Formula  Space group  Functional  Remark  Result
Sc₃P  Pnma, no. 62  r²SCAN  -  11 component of the elastic stiffness tensor in Voigt notation 151 GPa; 12 component of the elastic stiffness tensor in Voigt notation 60.2 GPa; 13 component of the elastic stiffness tensor in Voigt notation 60.3 GPa; 22 component of the elastic stiffness tensor in Voigt notation 147 GPa; 23 component of the elastic stiffness tensor in Voigt notation 31.9 GPa; 33 component of the elastic stiffness tensor in Voigt notation 113 GPa
CuInSeS  I2₁2₁2₁, no. 24  r²SCAN  -  44 component of the elastic stiffness tensor in Voigt notation 34.9 GPa; 55 component of the elastic stiffness tensor in Voigt notation 36.3 GPa; 66 component of the elastic stiffness tensor in Voigt notation 36.2 GPa
ScIn₂Al  P4/mmm, no. 123  r²SCAN  -  11 component of the elastic stiffness tensor in Voigt notation 133 GPa; 12 component of the elastic stiffness tensor in Voigt notation 42.2 GPa; 13 component of the elastic stiffness tensor in Voigt notation 43.8 GPa; 33 component of the elastic stiffness tensor in Voigt notation 132 GPa; 44 component of the elastic stiffness tensor in Voigt notation 37.5 GPa; 66 component of the elastic stiffness tensor in Voigt notation 36.8 GPa
Mg₄InGa  C2/m, no. 12  r²SCAN  -  46 component of the elastic stiffness tensor in Voigt notation 0.6 GPa
Ir₂Pt₃  R-3m, no. 166  r²SCAN  -  11 component of the elastic stiffness tensor in Voigt notation 491 GPa; 12 component of the elastic stiffness tensor in Voigt notation 233 GPa; 13 component of the elastic stiffness tensor in Voigt notation 214 GPa; 33 component of the elastic stiffness tensor in Voigt notation 457 GPa; 44 component of the elastic stiffness tensor in Voigt notation 77.3 GPa; 14 component of the elastic stiffness tensor in Voigt notation -20.4 GPa
C₁₀H₁₀ClNO₃  P2₁, no. 4  r2SCAN+rVV10  -  11 component of the elastic stiffness tensor in Voigt notation 17.3 GPa; 12 component of the elastic stiffness tensor in Voigt notation 11.8 GPa; 13 component of the elastic stiffness tensor in Voigt notation 10.6 GPa; 22 component of the elastic stiffness tensor in Voigt notation 36.2 GPa; 23 component of the elastic stiffness tensor in Voigt notation 14.0 GPa; 33 component of the elastic stiffness tensor in Voigt notation 16.0 GPa
α-FeC₂O₄·2H₂O  -  r2SCAN+U+rVV10  -  11 component of the elastic stiffness tensor in Voigt notation 21.1 GPa; 12 component of the elastic stiffness tensor in Voigt notation 11.2 GPa; 13 component of the elastic stiffness tensor in Voigt notation 14.3 GPa; 22 component of the elastic stiffness tensor in Voigt notation 184 GPa; 23 component of the elastic stiffness tensor in Voigt notation 31.8 GPa; 33 component of the elastic stiffness tensor in Voigt notation 103 GPa
C₁₃H₉BF₂N₂S  Cc, no. 9  r2SCAN+rVV10  -  46 component of the elastic stiffness tensor in Voigt notation 2.0 GPa
PtAu₃  C2/m, no. 12  r²SCAN  -  44 component of the elastic stiffness tensor in Voigt notation 40.3 GPa; 55 component of the elastic stiffness tensor in Voigt notation 32.4 GPa; 66 component of the elastic stiffness tensor in Voigt notation 26.2 GPa; 15 component of the elastic stiffness tensor in Voigt notation 6.8 GPa; 25 component of the elastic stiffness tensor in Voigt notation 8.1 GPa; 35 component of the elastic stiffness tensor in Voigt notation -14.4 GPa
KCr₅Te₈  C2/m, no. 12  r2SCAN+rVV10  -  11 component of the elastic stiffness tensor in Voigt notation 59.5 GPa; 12 component of the elastic stiffness tensor in Voigt notation 22.8 GPa; 13 component of the elastic stiffness tensor in Voigt notation 28.3 GPa; 22 component of the elastic stiffness tensor in Voigt notation 83.0 GPa; 23 component of the elastic stiffness tensor in Voigt notation 27.6 GPa; 33 component of the elastic stiffness tensor in Voigt notation 58.4 GPa
CaH₂P₄O₁₂  P2₁/c, no. 14  r²SCAN  -  44 component of the elastic stiffness tensor in Voigt notation 23.4 GPa; 55 component of the elastic stiffness tensor in Voigt notation 30.8 GPa; 66 component of the elastic stiffness tensor in Voigt notation 26.1 GPa; 15 component of the elastic stiffness tensor in Voigt notation 0.7 GPa; 25 component of the elastic stiffness tensor in Voigt notation 0.2 GPa; 35 component of the elastic stiffness tensor in Voigt notation 11.8 GPa
KBeP₃O₉  P2₁2₁2₁, no. 19  r²SCAN  -  44 component of the elastic stiffness tensor in Voigt notation 29.1 GPa; 55 component of the elastic stiffness tensor in Voigt notation 32.3 GPa; 66 component of the elastic stiffness tensor in Voigt notation 38.7 GPa
La16Ni8O33  I-4  r2SCAN+U  -  11 component of the elastic stiffness tensor in Voigt notation 234 GPa; 12 component of the elastic stiffness tensor in Voigt notation 38.2 GPa; 13 component of the elastic stiffness tensor in Voigt notation 104 GPa; 33 component of the elastic stiffness tensor in Voigt notation 253 GPa; 44 component of the elastic stiffness tensor in Voigt notation 75.8 GPa; 66 component of the elastic stiffness tensor in Voigt notation 42.9 GPa
CuSc₅S₄  C2/m, no. 12  r²SCAN  -  44 component of the elastic stiffness tensor in Voigt notation 50.6 GPa; 55 component of the elastic stiffness tensor in Voigt notation 60.4 GPa; 66 component of the elastic stiffness tensor in Voigt notation 83.5 GPa; 15 component of the elastic stiffness tensor in Voigt notation -7.9 GPa; 25 component of the elastic stiffness tensor in Voigt notation -20.9 GPa; 35 component of the elastic stiffness tensor in Voigt notation 21.3 GPa
Cu₆In  R-3, no. 148  r²SCAN  -  15 component of the elastic stiffness tensor in Voigt notation -32.7 GPa
Y₅InSn₂  I4/mcm, no. 140  r²SCAN  -  11 component of the elastic stiffness tensor in Voigt notation 117 GPa; 12 component of the elastic stiffness tensor in Voigt notation 16.3 GPa; 13 component of the elastic stiffness tensor in Voigt notation 43.5 GPa; 33 component of the elastic stiffness tensor in Voigt notation 77.0 GPa; 44 component of the elastic stiffness tensor in Voigt notation 48.8 GPa; 66 component of the elastic stiffness tensor in Voigt notation 36.3 GPa
NbW3Te6Se2  Pmm2  r2SCAN+rVV10  -  11 component of the elastic stiffness tensor in Voigt notation 146 GPa; 12 component of the elastic stiffness tensor in Voigt notation 13.2 GPa; 13 component of the elastic stiffness tensor in Voigt notation 30.4 GPa; 22 component of the elastic stiffness tensor in Voigt notation 44.2 GPa; 23 component of the elastic stiffness tensor in Voigt notation 14.5 GPa; 33 component of the elastic stiffness tensor in Voigt notation 143 GPa
YbZn₂Sb₂  P-3m1, no. 164  r2SCAN+rVV10  -  11 component of the elastic stiffness tensor in Voigt notation 94.3 GPa; 12 component of the elastic stiffness tensor in Voigt notation 45.5 GPa; 13 component of the elastic stiffness tensor in Voigt notation 34.6 GPa; 33 component of the elastic stiffness tensor in Voigt notation 83.1 GPa; 44 component of the elastic stiffness tensor in Voigt notation 14.4 GPa; 14 component of the elastic stiffness tensor in Voigt notation 3.8 GPa
La₂Ni₂Rh  Immm, no. 71  r²SCAN  elastically unstable  11 component of the elastic stiffness tensor in Voigt notation 148 GPa; 12 component of the elastic stiffness tensor in Voigt notation 81.8 GPa; 13 component of the elastic stiffness tensor in Voigt notation 66.5 GPa; 22 component of the elastic stiffness tensor in Voigt notation 147 GPa; 23 component of the elastic stiffness tensor in Voigt notation 67.7 GPa; 33 component of the elastic stiffness tensor in Voigt notation 123 GPa
Zr3SiO  Cmcm  r²SCAN  -  44 component of the elastic stiffness tensor in Voigt notation 85.3 GPa; 55 component of the elastic stiffness tensor in Voigt notation 115 GPa; 66 component of the elastic stiffness tensor in Voigt notation 123 GPa
ScHf₃Ge₄  Pm, no. 6  r²SCAN  -  44 component of the elastic stiffness tensor in Voigt notation 120 GPa; 55 component of the elastic stiffness tensor in Voigt notation 66.0 GPa; 66 component of the elastic stiffness tensor in Voigt notation 28.3 GPa; 15 component of the elastic stiffness tensor in Voigt notation 2.8 GPa; 25 component of the elastic stiffness tensor in Voigt notation -0.6 GPa; 35 component of the elastic stiffness tensor in Voigt notation 2.4 GPa
Sr₂SmNbO₆  P2₁/c, no. 14  r²SCAN  -  46 component of the elastic stiffness tensor in Voigt notation 8.5 GPa
KErP2S7  P21/c  r²SCAN  -  44 component of the elastic stiffness tensor in Voigt notation 17.6 GPa; 55 component of the elastic stiffness tensor in Voigt notation 13.6 GPa; 66 component of the elastic stiffness tensor in Voigt notation 7.1 GPa; 15 component of the elastic stiffness tensor in Voigt notation -2.3 GPa; 25 component of the elastic stiffness tensor in Voigt notation 3.1 GPa; 35 component of the elastic stiffness tensor in Voigt notation 0.9 GPa
MnAs4  C2/m  r²SCAN  -  11 component of the elastic stiffness tensor in Voigt notation 88.8 GPa; 12 component of the elastic stiffness tensor in Voigt notation 21.9 GPa; 13 component of the elastic stiffness tensor in Voigt notation 17.9 GPa; 22 component of the elastic stiffness tensor in Voigt notation 66.0 GPa; 23 component of the elastic stiffness tensor in Voigt notation 31.5 GPa; 33 component of the elastic stiffness tensor in Voigt notation 83.3 GPa
Se₂S  P1, no. 1  r2SCAN+rVV10  -  44 component of the elastic stiffness tensor in Voigt notation 3.8 GPa; 55 component of the elastic stiffness tensor in Voigt notation 7.3 GPa; 66 component of the elastic stiffness tensor in Voigt notation 2.4 GPa; 14 component of the elastic stiffness tensor in Voigt notation -0.9 GPa; 15 component of the elastic stiffness tensor in Voigt notation -0.2 GPa; 16 component of the elastic stiffness tensor in Voigt notation -0.9 GPa
NbCrB₃  Cmcm, no. 63  r²SCAN  -  44 component of the elastic stiffness tensor in Voigt notation 236 GPa; 55 component of the elastic stiffness tensor in Voigt notation 249 GPa; 66 component of the elastic stiffness tensor in Voigt notation 226 GPa
LaCuAl₄  Cmcm, no. 63  r²SCAN  -  11 component of the elastic stiffness tensor in Voigt notation 166 GPa; 12 component of the elastic stiffness tensor in Voigt notation 36.8 GPa; 13 component of the elastic stiffness tensor in Voigt notation 58.8 GPa; 22 component of the elastic stiffness tensor in Voigt notation 171 GPa; 23 component of the elastic stiffness tensor in Voigt notation 36.4 GPa; 33 component of the elastic stiffness tensor in Voigt notation 149 GPa
Tl₂BeF₄ (thallium fluoroberyllate)  Pnma, no. 62  r²SCAN  -  44 component of the elastic stiffness tensor in Voigt notation 9.3 GPa; 55 component of the elastic stiffness tensor in Voigt notation 12.8 GPa; 66 component of the elastic stiffness tensor in Voigt notation 11.1 GPa
CsRb₂TlBr₄  P2/m, no. 10  r2SCAN+rVV10  -  46 component of the elastic stiffness tensor in Voigt notation 7.6 GPa
NiPdPtGa  Pmmm, no. 47  r²SCAN  -  11 component of the elastic stiffness tensor in Voigt notation 252 GPa; 12 component of the elastic stiffness tensor in Voigt notation 165 GPa; 13 component of the elastic stiffness tensor in Voigt notation 175 GPa; 22 component of the elastic stiffness tensor in Voigt notation 284 GPa; 23 component of the elastic stiffness tensor in Voigt notation 153 GPa; 33 component of the elastic stiffness tensor in Voigt notation 285 GPa
MgFeRh₁₄  P4/mmm, no. 123  r²SCAN  -  11 component of the elastic stiffness tensor in Voigt notation 450 GPa; 12 component of the elastic stiffness tensor in Voigt notation 115 GPa; 13 component of the elastic stiffness tensor in Voigt notation 183 GPa; 33 component of the elastic stiffness tensor in Voigt notation 368 GPa; 44 component of the elastic stiffness tensor in Voigt notation 166 GPa; 66 component of the elastic stiffness tensor in Voigt notation 98.2 GPa
Ti2Rh3Cu  P-3m1  r²SCAN  -  11 component of the elastic stiffness tensor in Voigt notation 329 GPa; 12 component of the elastic stiffness tensor in Voigt notation 173 GPa; 13 component of the elastic stiffness tensor in Voigt notation 146 GPa; 33 component of the elastic stiffness tensor in Voigt notation 336 GPa; 44 component of the elastic stiffness tensor in Voigt notation 60.8 GPa; 14 component of the elastic stiffness tensor in Voigt notation 26.8 GPa